{"compound": "K3Sc(PO4)2", "space_group": "No. 147", "method": "r2SCAN", "unit cell volume (Z = 3) [Å³]": 586.3}
{"compound": "Zr3Pd2InN", "space_group": "No. 227", "method": "PBEsol", "unit cell volume [Å³]": 1852, "number of atoms in the cell": 112, "volume per atom [Å³]": 16.54}